1. YPdPt<sub>2</sub> intermetallic (P4/mmm): r2SCAN meta-GGA free-carrier plasma energy without interband screening 4.94 eV, minimum unscreened ħω_p over polarizations 4.40 eV, lowest bulk plasmon energy 12.47 eV, percentage of solar radiation absorbed by an opaque slab 45 %, visible light transmittance of a 10 nm film 15 %, width of the hyperbolic frequency range 0.00 eV